formula, space group, theory, result
HfZrTi₄, #191, r2SCAN meta-GGA, unit cell volume 229.3 Å³; number of formula units Z 2
Al₅InN₆, #10, PET-MAD-S 1.6 (machine-learned potential), volume of the conventional unit cell (Z = 1) 108.2 Å³
BaCaZnN₂, #63, DFT-LDA, volume of the conventional unit cell 366.6 Å³; number of formula units Z 4
ThNiAl, #189, r2SCAN meta-GGA, volume of the conventional unit cell (9 atoms) 173.7 Å³; volume per atom 19.30 Å³
HgPbS₂, #115, DFT-LDA, unit cell volume (4 atoms) 117.5 Å³
ZnAlSbTe, Pca21, r2SCAN+rVV10, unit cell volume (Z = 4) 458.4 Å³; volume per atom 28.65 Å³
NaSr₂LaTi₄O₁₂, #111, r2SCANh, unit cell volume 232.8 Å³; number of atoms in the cell 20
PdCd₂, #164, DFT (PBEsol), cell volume (Z = 1) 54.24 Å³
Na2TaNbO6, Pmm2, DFT (PBEsol), unit-cell volume 123.3 Å³; number of formula units Z 1; volume per atom 12.33 Å³
Co₂NbTe₆, #164, r2SCAN+rVV10, volume of the unit cell 868.7 Å³; number of atoms in the cell 36
Pt₃CoSi₄, #11, DFT (PBE), volume of the unit cell 230.7 Å³; number of formula units Z 2
ZrNi₂Al₃, #191, r2SCAN meta-GGA, volume of the conventional unit cell 87.42 Å³; number of formula units Z 1
anatase TiO₂, #141, HSE06 hybrid DFT, volume of the unit cell 135.6 Å³; number of atoms in the cell 12; volume per atom 11.30 Å³
AuAlSeS, #24, r2SCAN meta-GGA, volume of the unit cell 359.0 Å³; number of formula units Z 4; volume per atom 22.44 Å³
Y₃Pd₂In₂, #65, r2SCAN meta-GGA, unit cell volume (Z = 2) 332.8 Å³
CaBeSi₂, #63, vdW-DF-cx, cell volume V (16 atoms) 266.4 Å³
Pd4Hg3, Immm, r2SCAN meta-GGA, unit cell volume (Z = 2) 239.8 Å³; volume per atom 17.13 Å³
Li₂SiTe₃, #44, DFT-LDA, unit cell volume (12 atoms) 331.2 Å³
MgCu₂SiSe₄, #121, DFT (PBEsol), cell volume (Z = 2) 347.0 Å³; volume per atom 21.69 Å³
Ba4TeSe3, Pm-3m, LAK, volume of the conventional unit cell 319.3 Å³; number of formula units Z 1
Cd3ZnS4, P-43m, PET-OMat-S (machine-learned potential), unit cell volume (8 atoms) 196.3 Å³
B20 OsSi, -, SevenNet-0+D3(BJ) (machine-learned potential), unit cell volume (Z = 4) 103.2 Å³
fcc Sc, -, DFT (PBE), unit cell volume (4 atoms) 98.44 Å³
α-SnSe, Pnma, "PET-MAD (a learned potential that was trained on r2SCAN), at its own relaxed structure and not DFT's", unit cell volume 224.6 Å³; number of atoms in the cell 8; volume per atom 28.08 Å³